Compound, Space group, Functional, Remark, Total spin moment [μB/formula unit]
Ti3VRu2Si4, Amm2, vdW-DF, another spin order may be lower, 0.90
Na2LiUO4, I4/mmm, DFT (r2SCAN), -, 0.00
GaSiS, R-3m, optB86b-vdW, -, 0.00
Fe3O2(PO4)2, P2_1/c, r2SCAN+U, -, 0.00
NiRhF6, R-3, DFT-PBEsol, -, 2.97
WMnFe, Imma, DFT (r2SCAN), -, 0.00
WZ aluminum arsenide, -, DFT (r2SCAN), -, 0.00
Li4CrO(PO4)2, P-1, r2SCAN+U, -, 2.00
RbIF6, R-3m, DFT-PBE, -, 0.00
BaCaPCl, R3m, DFT (r2SCAN), -, 0.00
Li3Ca2AlAs2Se2, P2/m, r2SCAN+rVV10, -, 0.00
CoNi3Be4, Im-3m, DFT (r2SCAN), -, 0.00
Ba3LuS4Cl, I4/mcm, DFT (r2SCAN), -, 0.00
MgNbI6, F222, r2SCAN+rVV10, -, 0.00
MgTa2O4, Pnnm, DFT (r2SCAN), -, 0.00
VSnS3Se, P3m1, DFT-PBE, another spin order may be lower, 1.07